{"compound": "amorphous Si3N4", "system": "interstitial B, mean over sites", "method": "HSE06", "remark": "this method missed its lab check in oxides; a learned potential made the glass; only 2 of 6 sites gave a value", "vertical transition level (+3 → +2) relative to the valence band maximum [eV]": 3.05, "unrelaxed charge transition level, energy below E_CBM, +3 → +2 in the +3 geometry [eV]": 1.24}
{"compound": "melt-quenched amorphous La2Si2O7", "system": "Al atom occupying a La site, ⟨…⟩ over sites", "method": "HSE06", "remark": "this method missed its lab check; a learned potential made the glass; only 3 of 6 sites gave a value", "vertical transition level (-1 → 0) relative to the valence band maximum [eV]": 2.60, "unrelaxed charge transition level, energy below E_CBM, -1 → 0 in the -1 geometry [eV]": 3.32}
{"compound": "melt-quenched amorphous Si2N2O", "system": "H atom occupying an O site, ⟨…⟩ over sites", "method": "HSE06", "remark": "this method missed its lab check in oxides; a learned potential made the glass", "vertical transition level (0 → +1) relative to the valence band maximum [eV]": 0.73, "unrelaxed charge transition level, energy below E_CBM, 0 → +1 in the 0 geometry [eV]": 4.09, "vertical transition level (0 → -1) relative to the valence band maximum [eV]": 4.45, "unrelaxed charge transition level, energy below E_CBM, 0 → -1 in the 0 geometry [eV]": 0.36}